Calculated properties

1. SrGeS2 in R-3m: PET-OMat-S (machine-learned potential) unit cell volume (hexagonal axes, Z = 3) 290.8 Å³, volume per atom 24.23 Å³
2. magnesium tetraboride in #62: r2SCAN+rVV10 unit-cell volume 177.2 Å³, number of formula units Z 4
3. HgZn4SSe4 in #160: SOGGA cell volume V (hexagonal axes) 680.4 Å³, number of formula units Z 3
4. BaAl2VO6 in Cmc21: r2SCAN+U volume of the unit cell (40 atoms) 530.8 Å³, volume per atom 13.27 Å³
5. Cu3Zn in #187: MACE-MPA-0 (machine-learned potential) volume of the conventional unit cell (4 atoms) 50.27 Å³
6. ScZrO in #129: r2SCAN+rVV10 cell volume 90.69 Å³, number of formula units Z 2, volume per atom 15.11 Å³
7. monazite-type europium(III) phosphate: r2SCAN+D4 volume of the unit cell 282.5 Å³, number of atoms in the cell 24
8. Hg2CdSeTe2 in #8: Stillinger-Weber (force field) unit cell volume 381.3 Å³, number of formula units Z 2
9. NaCd in #59: PBEsol conventional cell volume 96.37 Å³, number of formula units Z 2
10. BiSbIBr in #12: r2SCAN+rVV10 unit cell volume 572.8 Å³, number of formula units Z 4, volume per atom 35.80 Å³
11. Sr2ZnTe2F2 in P-4m2: PBEsol unit cell volume (7 atoms) 163.0 Å³, volume per atom 23.29 Å³
12. SrZrP2O8 in C2/m: PBEsol cell volume (24 atoms) 334.6 Å³
13. TlGaF4 in I-4m2: revPBE unit cell volume (Z = 2) 248.9 Å³
14. rubidium hexafluorozirconate in #164: HSE06 cell volume 162.9 Å³, number of formula units Z 1
15. PbHfS3 in #161: HSE06 conventional cell volume (hexagonal axes) 713.1 Å³, number of atoms in the cell 30
16. ZnGa2GeN4 in #121: r2SCAN+rVV10 unit cell volume 180.3 Å³, number of formula units Z 2, volume per atom 11.27 Å³
17. MgPtHgSi in P63mc: PBE unit cell volume 146.3 Å³, number of atoms in the cell 8
18. Li3ZnInGe2 in R3m: r2SCAN+rVV10 volume of the unit cell (hexagonal axes, 21 atoms) 354.7 Å³
19. Li8TiGeO8 in #38: SevenNet-0 (machine-learned potential) unit cell volume (Z = 2) 365.1 Å³
20. BaSrHfZrO6 in #10: PBE volume of the conventional unit cell 146.1 Å³, number of formula units Z 1
21. K2ReBr2Cl4 in #87: r2SCAN+rVV10 cell volume (18 atoms) 489.4 Å³
22. HfZrS4 in #115: PBEsol volume of the conventional unit cell 119.1 Å³, number of formula units Z 1
23. InPdCu2Sn8 in #139: PBEsol conventional cell volume (24 atoms) 572.1 Å³
24. InAl4AsSb4 in #160: PET-OMat-S (machine-learned potential) cell volume V (hexagonal axes) 900.1 Å³, number of atoms in the cell 30, volume per atom 30.00 Å³